Simulation summary

Hf₈Bi (#139)
functional: r2SCAN meta-GGA
atomic volume: 22.6 Å³ per atom

Ba₂VN₃ (#63)
functional: r2SCAN meta-GGA
number of 5p electrons per barium atom in filled states: 5.9
band center ε_5p − E_VBM of occupied Ba states: -12.25 eV
number of 3d electrons per vanadium atom in filled states: 3.3
band center ε_3d − E_VBM of occupied V states: -2.78 eV
number of 2p electrons per nitrogen atom in filled states: 4.4
band center ε_2p − E_VBM of occupied N states: -1.94 eV

AlTaO₄ (#65)
functional: r2SCAN meta-GGA
distance to the convex hull: 57 meV per atom
cohesive energy E_c: 6.97 eV atom⁻¹
mass per unit volume: 7.29 g/cc
energy of formation including the spin-orbit interaction: -3.150 eV atom⁻¹
experimental value: AlTaO4 (alumotantite, Pbcn): density 7.47 g/cm³

2H-AuAlO2 (P63/mmc), interstitial H
functional: the study of a defect (r2SCAN+rVV10, against HSE06's band edges)
defect formation energy at mid-gap under the most favorable growth conditions: 2.80 eV

DyNiAl₂ (#63)
functional: r2SCAN meta-GGA
nickel electric field gradient (V_zz): 2.96 ×10²¹ V/m²
quadrupole asymmetry parameter for nickel: 0.17
Ni NQCC (absolute value): 11.6 MHz
highest Ni NQR frequency: 5.82 MHz
aluminum electric field gradient (V_zz): 2.19 ×10²¹ V/m²
quadrupole asymmetry parameter for aluminum: 0.16

SbAs₂P (#99)
functional: r2SCAN meta-GGA
mean Bader atomic volume of antimony: 23.2 Å3
mean Bader atomic volume of arsenic: 21.8 Å3
mean Bader atomic volume of phosphorus: 21.7 Å3

RbLiThTe3 (Cmcm)
functional: r2SCAN+rVV10
average Rb Bader charge: 0.81 e
average Li Bader charge: 0.87 e
average Th Bader charge: 2.06 e
average Te Bader charge: -1.24 e

V3Ta5 (P4/mmm)
functional: PET-OMat-S (machine-learned potential)
ΔH_f: 0.03 eV atom⁻¹